Ca2Pb3As3O12Br (P63/m) by MACE-MPA-0 (machine-learned potential) → unit cell volume (Z = 2) 683.3 Å³
FeAuSi2 (Pmn21) by PBE → unit-cell volume (Z = 2) 114.9 Å³
SbB6N7 (Fmm2) by PET-OMat-S+D3(BJ) (machine-learned potential) → cell volume V (Z = 4) 570.6 Å³
LiZnSb (P63mc) by LDA → cell volume 113.6 Å³, number of formula units Z 2, volume per atom 18.94 Å³
LiZnPO4 (I-4) by HSE06 → conventional cell volume (14 atoms) 167.5 Å³
Al1 Hf2 Nb1 (P4/mmm, #123) by SCAN → unit cell volume (4 atoms) 75.73 Å³
Fe1 Hf1 Mn1 P2 (F222, #22) by r2SCAN+rVV10 → unit cell volume 251.7 Å³, number of formula units Z 4
GaTaO4 (Pnc2) by r2SCAN → cell volume 127.6 Å³, number of atoms in the cell 12
Ba8 F1 O47 Ta15 Tc1 (P1, #1) by r2SCAN → volume of the unit cell 1128 Å³, number of atoms in the cell 72
Ni1 Rh1 Sb6 (C2/m, #12) by r2SCAN+rVV10 → unit-cell volume (32 atoms) 783.0 Å³, volume per atom 24.47 Å³
2H-gold by r2SCAN+D3(BJ) → unit-cell volume (2 atoms) 34.49 Å³
Ag3 Cu2 La2 (C2/m, #12) by r2SCAN → cell volume V 298.2 Å³, number of atoms in the cell 14
M-fergusonite lutetium orthoniobate by r2SCAN → cell volume (24 atoms) 284.6 Å³
ordered Hf0.5Zr0.5O2 (Pmn2_1, #31) by r2SCAN → cell volume 151.7 Å³, number of atoms in the cell 12
TlC4N3 (R-3c) by r2SCAN → unit cell volume (hexagonal axes, Z = 6) 795.8 Å³
TiIr2 (Fd-3m) by PET-MAD-S 1.6 (machine-learned potential) → unit cell volume (24 atoms) 380.6 Å³, volume per atom 15.86 Å³
Ag1 Ga1 V1 (P4/nmm, #129) by HSE06 → unit cell volume (Z = 2) 91.52 Å³
Hf2 N2 Zr1 (C2/m, #12) by vdW-DF2 → unit cell volume 149.3 Å³, number of atoms in the cell 10
Ir1 N1 Ti3 (Imma, #74) by r2SCAN → volume of the conventional unit cell (20 atoms) 271.4 Å³
Co1 Ir1 Mo2 (P3m1, #156) by PBEsol → unit cell volume (4 atoms) 55.48 Å³
BiCuW2O8 (P-1) by r2SCAN → unit-cell volume (Z = 1) 159.8 Å³, volume per atom 13.32 Å³
La11Hg3N5 (Amm2) by r2SCAN → unit cell volume (38 atoms) 956.5 Å³, volume per atom 25.17 Å³
N5 Sc4 Y1 (R-3m, #166) by LDA → conventional cell volume (hexagonal axes, 30 atoms) 344.2 Å³, volume per atom 11.47 Å³
tantalum(V) oxide (Cmmm, #65) by PBE → cell volume 197.4 Å³, number of atoms in the cell 14
C1 Si1 Y3 (Pm-3m, #221) by SevenNet-l3i5 (machine-learned potential) → cell volume 114.2 Å³, number of atoms in the cell 5
SnPbSeTe (P4/mmm) by PET-OMAD-S (machine-learned potential) → unit cell volume 119.8 Å³, number of formula units Z 1, volume per atom 29.96 Å³
I1 S2 (C2/m, #12) by PET-OMat-S+D3(BJ) (machine-learned potential) → unit cell volume (Z = 4) 317.3 Å³
Ag1 Ir1 Pt1 (P4/nmm, #129) by r2SCAN → unit cell volume (Z = 2) 92.70 Å³, volume per atom 15.45 Å³
Cs1 Nb1 S3 (P6_3mc, #186) by r2SCAN+rVV10 → unit cell volume (Z = 2) 276.3 Å³, volume per atom 27.63 Å³
B6 Ge1 Hf4 (P-6m2, #187) by r2SCAN → conventional cell volume 126.3 Å³, number of formula units Z 1
D022 VNi3 (I4/mmm) by optB88-vdW → unit-cell volume 89.28 Å³, number of formula units Z 2
Ni2 Sc1 Zr1 (P4/mmm, #123) by MACE-MPA-0 (machine-learned potential) → unit cell volume 66.14 Å³, number of formula units Z 1